DFT results

r2SCAN+U predicts that monoclinic CNa2O7SiV in P21/m, No. 11 has a mean Na Bader volume of 9.0 Å^3, a mean V Bader volume of 7.0 Å^3, a mean Si Bader volume of 2.8 Å^3, a mean C Bader volume of 3.4 Å^3 and a mean O Bader volume of 16.8 Å^3.